First-principles data

Sr5Nb4O15 (space group P-3c1) was studied in the Bethe-Salpeter equation (on r2SCAN's bands), where its BSE-calculated electron–hole binding energy of the lowest-lying spin-singlet exciton equals 0.790 eV, its ΔEST equals 161.8 meV, its oscillator strength f of the lowest-energy bright exciton, maximized over light polarization equals 0.3 per nm³, its total oscillator strength f_tot of the first bright exciton equals 0.18 per nm³, its E(first non-dark singlet) − E(S1) equals 112 meV and its splitting between the lowest singlet and the lowest bright exciton equals 112 meV.

IrTaO₅ (space group P2₁/c) was studied in r2SCAN+rVV10, where its density equals 9.66 g/cm³, its energy above the lowest-energy combination of other phases equals 51 meV per atom, its cohesive energy Ec equals 6.25 eV per atom and its D(EF) equals 0.21 per eV per atom.

Y2Fe4SnSi3 (space group Amm2) was studied in DFT (PBEsol) (remark: doubtful: it relaxed to a cell whose proportions differ from the given one's by over 8%), where its net spin moment equals 0.1 μ_B/atom.

Within DFT (r2SCAN), C on Si's site next to Si on C's site in 4H-SiC (space group P63mc) is found to have a (0/+) donor level above the valence band of 0.11 eV.

Within DFT (r2SCAN), YMn₆Ga₆ (space group Imm2) is found to have an yttrium electric field gradient (Vzz) of 2.49 ×10²¹ V/m² and an Y quadrupolar asymmetry parameter ηQ of 0.74.

Within hybrid DFT (HSE06), a hydrogen–beryllium defect pair (Hᵢ–Be(B)) in cubic BAs is found to have a binding energy Eb (positive if bound) for Be(B)[−] + Hᵢ[+] ⇌ (Be(B)–Hᵢ)[0] of 1.02 eV and a binding energy Eb (positive if bound) for Be(B)[−] + Hᵢ[−] ⇌ (Be(B)–Hᵢ)[2−] of -0.36 eV.

Within r2SCAN+rVV10, RbKMnS₃ (space group P1̄) is found to have an E above hull of 75 meV per atom, a cohesive energy Ec of 3.51 eV per atom and a density of 2.77 g/cm³.

Within SOGGA11-X, CsAuF₆ (space group R3̄) (-3% (101̄0) biaxial strain) is found to have a calculated Eg of 7.0 eV.